Computed values

Task: estimate the MACE-MPA-0 (machine-learned potential) result for AlN [P42/mnm].
Answer: volume of the unit cell 88.89 Å³ and number of atoms in the cell 8

Task: estimate the MACE-MPA-0 (machine-learned potential) result for Mg2Cu2Al [Immm].
Answer: volume of the unit cell (Z = 2) 168.1 Å³

Q: What does GGA-PBE give for chromium metal [Im3̄m] (remark: doubtful)?
A: The volume of the unit cell (2 atoms) is 23.05 Å³ and the volume per atom is 11.52 Å³.

Q: What does r2SCAN meta-GGA give for hcp elemental sodium?
A: The volume of the unit cell (2 atoms) is 74.43 Å³.

Q: What does r2SCAN+SOC give for lanthanum molybdenum nitride (LaMoN₂) [P4/mmm]?
A: The volume of the unit cell is 57.51 Å³ and the number of atoms in the cell is 4.

Q: What does GGA-PBE give for wurtzite zinc(II) sulfide?
A: The volume of the unit cell is 80.93 Å³, the number of formula units Z is 2 and the volume per atom is 20.23 Å³.

Task: estimate the SevenNet-0 (machine-learned potential) result for vanadium silicide (V₅Si) [R3̄m].
Answer: volume of the unit cell (hexagonal axes, 18 atoms) 239.9 Å³

Task: estimate the r2SCAN meta-GGA result for lanthanum bismuth oxide (La₃BiO₄) [P4/mmm].
Answer: volume of the unit cell 178.7 Å³, number of atoms in the cell 8 and volume per atom 22.34 Å³

Task: estimate the r2SCAN meta-GGA result for intermetallic MgHf₆Rh₅ [Immm].
Answer: volume of the unit cell (24 atoms) 426.2 Å³

Task: estimate the r2SCAN+rVV10 result for Ti₃CO₃ [C2/m].
Answer: volume of the unit cell 294.6 Å³ and number of atoms in the cell 28

Q: What does r2SCAN meta-GGA give for nickel subsulphide [P2₁/m]?
A: The volume of the unit cell (Z = 2) is 142.6 Å³.

Task: estimate the HSE06 hybrid DFT result for rock-salt indium(III) arsenide [Fm3̄m].
Answer: volume of the unit cell 183.2 Å³ and number of atoms in the cell 8

Q: What does r2SCAN meta-GGA give for zirconium ruthenium telluride (ZrRuTe) [F4̄3m]?
A: The volume of the unit cell is 249.0 Å³ and the number of atoms in the cell is 12.

Q: What does r2SCAN+rVV10 give for germanium carbide [P6₃/mmc]?
A: The volume of the unit cell is 64.87 Å³ and the number of atoms in the cell is 4.

Task: estimate the r2SCAN+rVV10 result for delafossite CuGaO2 [R-3m].
Answer: volume of the unit cell (hexagonal axes, 12 atoms) 130.1 Å³

Q: What does r2SCAN meta-GGA give for Al₆Be₈Mg₃Ge₂N₁₆ [P3̄m1]?
A: The volume of the unit cell is 320.2 Å³, the number of atoms in the cell is 35 and the volume per atom is 9.150 Å³.